{"formula": "NaCd2InO4", "sg": "I-42m", "xc": "HSE", "calculated Eg [eV]": 1.98}
{"formula": "α-GaO(OH)", "sg": "Pnma", "xc": "HSE", "calculated Eg [eV]": 5.46, "observed": "GaO(OH) (α, Pnma): optical gap = 5.27 eV (direct allowed transition, sol-gel dip-coated film on quartz, UV-VIS absorption)"}
{"formula": "HfTiAuN", "sg": "Cmcm", "xc": "GGA-PBEsol", "calculated Eg [eV]": 0.00}
{"formula": "DySBr", "sg": "Pmmn", "xc": "r2SCAN+rVV10", "remark": "4f levels left out", "calculated Eg [eV]": 3.14}
{"formula": "Hf2ZrN2", "sg": "R3m", "case": "under 10 GPa pressure", "xc": "HSE12", "calculated Eg [eV]": 0.00}
{"formula": "pseudowollastonite-type barium germanate", "xc": "HSE", "calculated Eg [eV]": 5.43}
{"formula": "ScGaAl2N4", "sg": "Cmmm", "xc": "HSE", "calculated Eg [eV]": 3.48}
{"formula": "Rh8Sn", "sg": "I4/mmm", "xc": "LDA (VWN)", "calculated Eg [eV]": 0.00}
{"formula": "Ba5SnS6", "sg": "C2/m", "case": "(010) facet, film 19.9 angstroms in thickness", "xc": "HSE", "calculated Eg [eV]": 2.30}
{"formula": "PdCuAsO", "sg": "P4/nmm", "xc": "HSE", "calculated Eg [eV]": 0.00}
{"formula": "CsRbTe", "sg": "P4/nmm", "case": "biaxial ε∥ = +3%, (001) plane", "xc": "DD-RSH-CAM", "calculated Eg [eV]": 3.63}
{"formula": "Y2MgHf6O16", "sg": "R-3", "xc": "r²SCAN", "calculated Eg [eV]": 4.91}
{"formula": "Hf4Zr6Rh9AuPb2Bi8", "sg": "P-4", "xc": "r²SCAN", "calculated Eg [eV]": 0.95}
{"formula": "AgGa3As2Se2", "sg": "P-4m2", "xc": "MS0", "calculated Eg [eV]": 0.31}
{"formula": "Na3Y3PtO8", "sg": "R-3m", "xc": "HSE", "calculated Eg [eV]": 3.56}
{"formula": "Mg2CdZn3O6", "sg": "P3m1", "xc": "r²SCAN", "calculated Eg [eV]": 1.95}
{"formula": "Gd2AgZn", "sg": "P4/mmm", "case": "+2% biaxial strain in the (001) plane, other dimensions held", "xc": "r²SCAN", "calculated Eg [eV]": 0.00}
{"formula": "SrSeO3", "sg": "P21/m", "xc": "GW (G₀W₀@r2SCAN)", "calculated Eg [eV]": 6.44}
{"formula": "Cu2SnCl6", "sg": "R3", "xc": "HSE06+D3(BJ)", "calculated Eg [eV]": 2.41}
{"formula": "CuZn2AlS4", "sg": "I-42m", "xc": "HSE", "calculated Eg [eV]": 3.09}
{"formula": "Hf6Zn5Ga", "sg": "Immm", "xc": "r²SCAN", "calculated Eg [eV]": 0.00}
{"formula": "Cs4NaInSn3", "sg": "Cc", "xc": "HSE", "calculated Eg [eV]": 1.03}
{"formula": "NpSbSe4", "sg": "C2/m", "xc": "HSE", "calculated Eg [eV]": 0.00}
{"formula": "NiAs-type niobium monosulfide", "case": "ε_[1-100] = -1%, uniaxial", "xc": "r2SCAN+SOC", "calculated Eg [eV]": 0.00}
{"formula": "Ba2LaWO6", "sg": "P21/c", "xc": "HSE", "calculated Eg [eV]": 0.84}
{"formula": "Na2ZnTiS4", "sg": "I-4", "xc": "r²SCAN", "calculated Eg [eV]": 2.11}
{"formula": "BeCd4S5", "sg": "I-4m2", "xc": "HSE", "calculated Eg [eV]": 2.41}
{"formula": "Hf5Se4", "sg": "I4/m", "xc": "HSE", "calculated Eg [eV]": 0.00}
{"formula": "KVTeO6", "sg": "P-31c", "xc": "HSE", "calculated Eg [eV]": 3.01}
{"formula": "Co4Ni2Zn2C", "sg": "P4/mmm", "xc": "PBEsol+DMFT", "calculated Eg [eV]": 0.00}
{"formula": "Ba6NiHf5O18", "sg": "R-3m", "xc": "HSE", "calculated Eg [eV]": 3.10}
{"formula": "ordered Hf0.5Ti0.5Ir", "sg": "Pmma", "case": "m/n superlattice, m = 2, n = 2", "xc": "r²SCAN", "calculated Eg [eV]": 0.00}